Calculated properties

With r2SCAN, we obtain for monoclinic NiCu₅Al₄ in Cm a ΔE_f of -0.23 eV atom⁻¹.
With r2SCAN, we obtain for cubic GdAlO₃ in Pm-3m a mean Gd spin magnetic moment including the spin polarization it induces of 7 Bohr magnetons.
With a dielectric-dependent hybrid+SOC, we obtain for the β-Ga₂O₃–β-Al₀.₂₅Ga₁.₇₅O₃ heterointerface (substrate: β-In₀.₂₅Ga₁.₇₅O₃(010)) (remark: this method failed a lab check: barrier for holes) a valence-band offset (β-Ga₂O₃ minus β-Al₀.₂₅Ga₁.₇₅O₃) of -0.0330 eV.
Calculations on rhombohedral Rb₄Ce₃MnS₈ in R-3m with r2SCAN+rVV10 yield a local magnetic moment on Mn of 4.51 Bohr magnetons.